Ti4Bi2Sb5As (Amm2), +2.4% biaxial strain in the (010) plane, other dimensions held by DFT (r2SCAN) -> softest optical mode frequency at q = 0 (negative if unstable) 57.01 1/cm
Ca2FeGaO5 (Pnma), at a temperature of 600 K by r²SCAN+U -> lattice thermal conductivity along the a axis within a single 100 nm grain 1.9 W/m-K, intragrain lattice thermal conductivity along b for a grain size of 100 nm 2.0 W/m-K, single-grain lattice thermal conductivity κl (c axis, 100 nm grain) 2.0 W/m-K
HfTiO4 (P2/c), substitutional nitrogen on the oxygen site, Wyckoff position 4g (0.25, 0.44, 0.99), chemical potential limit giving the lowest defect formation energy by r²SCAN with HSE06 band edges (remark: further charges may be stable) -> defect formation energy ΔHD,q (q = +3, EF = EV) -3.09 eV, defect formation energy ΔHD,q (q = 0, EF = EV) 2.73 eV, defect formation energy ΔHD,q (q = -1, EF = EV) 4.30 eV
Ca2CeF8 (C2/m) by r²SCAN shifted to the HSE06 gap -> static refractive index n(0) 1.64, high-frequency dielectric constant ε∞ 2.70, refractive index at 589 nm 1.67, zero-frequency electronic birefringence Δn(0) 0.068, optical anisotropy Δn (589 nm) 0.077, Abbe no. 30
InGaTe3 (Cc) by r²SCAN and r²SCAN+rVV10 -> high-frequency dielectric constant ε∞ 9.61, ionic permittivity 3.70, optical refractive index 3.10, Δn 0.172, normal-incidence reflectance below the band gap 0.262, electronic polarizability αe 29.7 Å³ per formula unit
Ni3Pd9B2 (P-3m1) by DFT (r2SCAN) -> volume per atom 14 Å³/atom
AcScPd2Ga2 (P-3m1) by DFT (r2SCAN) -> 4d-projected electron count per Pd site in the occupied bands 9.2, centroid of the occupied Pd 4d PDOS (EF = 0) -3.45 eV, 4s-projected electron count per Ga site in the occupied bands 1.2, centroid of the occupied Ga 4s PDOS (EF = 0) -6.54 eV, 4p-projected electron count per Ga site in the occupied bands 2.3, centroid of the occupied Ga 4p PDOS (EF = 0) -2.42 eV
hexagonal Li3Sb, carriers: electrons by a thermal average over PBEsol's bands (fitted to HSE06's) -> electron conductivity mass m*c from the HSE06 band structure 0.291 m0